Calculated properties

La5CoZn2 (Pbam) by DFT (r2SCAN) => unit cell volume (16 atoms) 460.5 Å³, volume per atom 28.78 Å³
cubic TiZnSn6 intermetallic (Fm-3m) by DFT (r2SCAN) => unit cell volume 761.6 Å³, number of atoms in the cell 32
orthorhombic Fr3CsPt2H4 (francium cesium platinum hydride) (Amm2) by HISS => unit cell volume 550.3 Å³, number of atoms in the cell 20
tetragonal SrAu4Zn2 intermetallic (I4/mmm) by r2SCAN+rVV10 => unit cell volume 262.2 Å³, number of atoms in the cell 14, volume per atom 18.73 Å³
orthorhombic CaAl2HfO6 (calcium aluminum hafnium oxide) (Imm2) by DFT (PBEsol) => unit cell volume 198.2 Å³, number of formula units Z 2, volume per atom 9.910 Å³
monoclinic YMn2GaZr2N6 (Cm) by hybrid DFT (HSE06) => unit cell volume 309.4 Å³, number of formula units Z 2
CrB-type PrNi by RPBE => unit cell volume (8 atoms) 187.8 Å³
AuSbTe2 (R3m) by MACE-MPA-0 (machine-learned potential) => unit cell volume (hexagonal axes) 348.2 Å³, number of atoms in the cell 12